Calculated properties

When YBi2Te4 (#166) is calculated with r2SCAN+rVV10, the net magnetization is 0.0 μB per atom.
When Y2Ni2Sn3 (Cmcm) is calculated with DFT (r2SCAN), the Y 4d PDOS per atom integrated over occupied states is 2.2, the yttrium 4d band centre (filled states only, Fermi level at zero) is -2.30 eV, the Ni 3d PDOS per atom integrated over occupied states is 8.9, the nickel 3d band centre (filled states only, Fermi level at zero) is -1.62 eV, the Sn 5s PDOS per atom integrated over occupied states is 1.4 and the tin 5s band centre (filled states only, Fermi level at zero) is -7.78 eV.